With vdW-DF3-opt2, we obtain for monoclinic Zn6S5Te [#5] an orientationally averaged effective hole mass (harmonic average) of 0.323 m_0.
With DFT (LDA), we obtain for monoclinic GeSi5 [#13] an orientationally averaged effective hole mass (harmonic average) of 0.202 m_0.
With SCAN, we obtain for NaLaIn2I6 [R3] (-3% uniaxial strain along [0001]) an orientationally averaged effective hole mass (harmonic average) of 1.508 m_0.
Calculations on Ba2SnTe3 [C2/c] (+1.5% biaxial strain in the (001) plane) with DFT (r2SCAN) (remark: doubtful) yield an orientationally averaged effective hole mass (harmonic average) of 1.080 m_0.